Computed values

silver sulfite (space group P2$_{1}$/c, #14), silver vacancy, at (0.07, 0.02, 0.2) on a 4e lattice site | r²SCAN with HSE06 band edges (remark: further charges may be stable) | number of unpaired electrons in the 0 charge state: 1 | number of unpaired electrons in the -1 charge state: 0.00
molybdenum trioxide (space group P6$_{3}$/m, #176), tantalum-on-molybdenum substitution | r²SCAN with HSE06 band edges | number of unpaired electrons in the +2 charge state: 1 | number of unpaired electrons in the +1 charge state: 0.00 | number of unpaired electrons in the 0 charge state: 1 | number of unpaired electrons in the -1 charge state: 0.00
AlCdAsSe (space group R3m, #160), iron-on-aluminum substitution | r²SCAN+rVV10 with HSE06 band edges | number of unpaired electrons in the 0 charge state: 5 | number of unpaired electrons in the -1 charge state: 4
Ba2MgSi2O7 (space group C2/c), Li on Mg's site | r²SCAN with HSE06 band edges (remark: further charges may be stable) | number of unpaired electrons in the 0 charge state: 1 | number of unpaired electrons in the -1 charge state: 0.00
PZT 25/75 (space group I4mm, #107), aluminum-on-zirconium substitution | r²SCAN with HSE06 band edges (remark: further charges may be stable) | number of unpaired electrons in the 0 charge state: 1 | number of unpaired electrons in the -1 charge state: 0.00
silver(III) oxide (space group Fdd2, #43), copper interstitial | r²SCAN with HSE06 band edges | number of unpaired electrons in the +2 charge state: 1 | number of unpaired electrons in the +1 charge state: 2 | number of unpaired electrons in the 0 charge state: 1
HfBaN$_{2}$ (space group P4/nmm, #129), hafnium-on-barium antisite | r²SCAN with HSE06 band edges (remark: further charges may be stable) | number of unpaired electrons in the +2 charge state: 0.00 | number of unpaired electrons in the +1 charge state: 1
AuLaBaTeSe$_{2}$ (space group Cmcm, #63), vanadium-on-lanthanum substitution | r²SCAN+rVV10 with HSE06 band edges (remark: further charges may be stable) | number of unpaired electrons in the +1 charge state: 1 | number of unpaired electrons in the 0 charge state: 2 | number of unpaired electrons in the -1 charge state: 3
InF3 (space group R-3c), Sn on In's site | r²SCAN with HSE06 band edges (remark: further charges may be stable) | number of unpaired electrons in the +1 charge state: 0.00 | number of unpaired electrons in the 0 charge state: 1
Cd$_{4}$MgTe$_{5}$ (space group R3m, #160), interstitial cadmium | r²SCAN+rVV10 with HSE06 band edges | number of unpaired electrons in the +2 charge state: 0.00 | number of unpaired electrons in the +1 charge state: 1 | number of unpaired electrons in the 0 charge state: 0.00
Nb$_{2}$Ba$_{4}$TeO$_{12}$ (space group R3m, #160), iron-on-niobium substitution, Wyckoff position 3a (0, 0, 0.29) | r²SCAN with HSE06 band edges | number of unpaired electrons in the 0 charge state: 3 | number of unpaired electrons in the -1 charge state: 4 | number of unpaired electrons in the -2 charge state: 5 | number of unpaired electrons in the -4 charge state: 5
Cu2CdSiTeSe3 (space group Cm), Te vacancy | r²SCAN with HSE06 band edges | number of unpaired electrons in the +2 charge state: 0.00 | number of unpaired electrons in the 0 charge state: 0.00 | number of unpaired electrons in the -1 charge state: 1
inverse spinel zinc orthostannate (space group Imma, #74), lithium-on-zinc substitution, Wyckoff 4c, x = 0.25, y = 0.25, z = 0.25 | r²SCAN with HSE06 band edges (remark: further charges may be stable) | number of unpaired electrons in the 0 charge state: 1 | number of unpaired electrons in the -1 charge state: 0.00
MgCa$_{2}$O$_{3}$ (space group P$\bar{3}$m1, #164), interstitial oxygen | r²SCAN with HSE06 band edges (remark: further charges may be stable) | number of unpaired electrons in the +1 charge state: 1 | number of unpaired electrons in the 0 charge state: 0.00 | number of unpaired electrons in the -2 charge state: 0.00
cubic antiperovskite Na$_{3}$OCl, oxygen-on-chlorine antisite | r²SCAN with HSE06 band edges | number of unpaired electrons in the 0 charge state: 1 | number of unpaired electrons in the -1 charge state: 0.00
Ta$_{3}$SBr$_{7}$ (space group Cm, #8), fluorine-on-bromine substitution, at (0.18, 0.25, 0.27) on the 4b Wyckoff position | r²SCAN+rVV10 with HSE06 band edges | number of unpaired electrons in the +1 charge state: 1 | number of unpaired electrons in the 0 charge state: 0.00
V$_{3}$AlO$_{9}$ (space group C2/c, #15), aluminum-on-vanadium antisite, at (0, 0.49, 0.25) on a 4e lattice site | r²SCAN with HSE06 band edges (remark: further charges may be stable) | number of unpaired electrons in the +1 charge state: 1 | number of unpaired electrons in the -1 charge state: 1 | number of unpaired electrons in the -2 charge state: 0.00
Ca3Ti2O7 (space group Cmc21), interstitial Ca | r²SCAN with HSE06 band edges (remark: further charges may be stable) | number of unpaired electrons in the +2 charge state: 0.00 | number of unpaired electrons in the +1 charge state: 1
MgCd7O8 (space group P3m1), N on O's site, site 1b at 1/3 2/3 0.89 | r²SCAN with HSE06 band edges | number of unpaired electrons in the +1 charge state: 2 | number of unpaired electrons in the 0 charge state: 1
Ba3P6O6N8 (space group P-3), C on O's site | r²SCAN with HSE06 band edges (remark: further charges may be stable) | number of unpaired electrons in the +4 charge state: 0.00 | number of unpaired electrons in the +3 charge state: 1 | number of unpaired electrons in the +2 charge state: 0.00 | number of unpaired electrons in the +1 charge state: 1 | number of unpaired electrons in the 0 charge state: 2 | number of unpaired electrons in the -1 charge state: 1
In$_{2}$AuCuS$_{4}$ (space group Fmm2, #42), copper-on-indium antisite | r²SCAN with HSE06 band edges (remark: further charges may be stable) | number of unpaired electrons in the 0 charge state: 2 | number of unpaired electrons in the -1 charge state: 1 | number of unpaired electrons in the -2 charge state: 0.00
SiSe2 (space group I4/mcm), Mn on Si's site | r²SCAN+rVV10 with HSE06 band edges (remark: further charges may be stable) | number of unpaired electrons in the 0 charge state: 3 | number of unpaired electrons in the -1 charge state: 4 | number of unpaired electrons in the -2 charge state: 5
brookite titanium dioxide (space group Pbca, #61), fluorine-on-oxygen substitution, Wyckoff 8c, x = 0.18, y = 0.51, z = 0.35 | r²SCAN with HSE06 band edges (remark: further charges may be stable) | number of unpaired electrons in the +1 charge state: 0.00 | number of unpaired electrons in the 0 charge state: 1
Mg5CdS6 (space group C2/m), In on Cd's site | r²SCAN with HSE06 band edges | number of unpaired electrons in the +1 charge state: 0.00 | number of unpaired electrons in the 0 charge state: 1 | number of unpaired electrons in the -1 charge state: 0.00
barium aluminum niobate (space group Fm$\bar{3}$m, #225), silicon-on-aluminum substitution | r²SCAN with HSE06 band edges (remark: further charges may be stable) | number of unpaired electrons in the +1 charge state: 0.00 | number of unpaired electrons in the 0 charge state: 1
InCaF$_{5}$ (space group C2/c, #15), lithium-on-calcium substitution | r²SCAN with HSE06 band edges (remark: further charges may be stable) | number of unpaired electrons in the 0 charge state: 1 | number of unpaired electrons in the -1 charge state: 0.00
AsSF (space group P2$_{1}$/m, #11), fluorine vacancy | r²SCAN+rVV10 with HSE06 band edges (remark: further charges may be stable) | number of unpaired electrons in the +1 charge state: 0.00 | number of unpaired electrons in the 0 charge state: 1 | number of unpaired electrons in the -1 charge state: 0.00
YSc3O6 (space group Ia-3), N on O's site | r²SCAN with HSE06 band edges (remark: further charges may be stable) | number of unpaired electrons in the +2 charge state: 1 | number of unpaired electrons in the 0 charge state: 1 | number of unpaired electrons in the -1 charge state: 0.00
BeMgSi$_{2}$P$_{4}$ (space group I$\bar{4}$, #82), carbon-on-phosphorus substitution | r²SCAN with HSE06 band edges (remark: further charges may be stable) | number of unpaired electrons in the 0 charge state: 1 | number of unpaired electrons in the -1 charge state: 0.00
Ta9VO25 (space group I-4), Si on V's site | r²SCAN with HSE06 band edges (remark: further charges may be stable) | number of unpaired electrons in the 0 charge state: 1 | number of unpaired electrons in the -1 charge state: 0.00
Mg$_{2}$SeO$_{3}$F$_{2}$ (space group Pnma, #62), fluorine vacancy | r²SCAN with HSE06 band edges (remark: further charges may be stable) | number of unpaired electrons in the +1 charge state: 0.00 | number of unpaired electrons in the 0 charge state: 1 | number of unpaired electrons in the -1 charge state: 0.00
C$_{6}$H$_{4}$CsNO$_{3}$ (space group P2$_{1}$/c, #14), cesium vacancy | r²SCAN+rVV10 with HSE06 band edges (remark: further charges may be stable) | number of unpaired electrons in the 0 charge state: 1 | number of unpaired electrons in the -1 charge state: 0.00